First-principles data

According to LDA, Hf2Zr2S4TeSe3 [No. 1] has a unit-cell volume (12 atoms) of 327.8 Å³ and a volume per atom of 27.32 Å³.
At the r²SCAN level, SrCaAl2Si2O8F2 [No. 5] shows a unit-cell volume (32 atoms) of 354.8 Å³.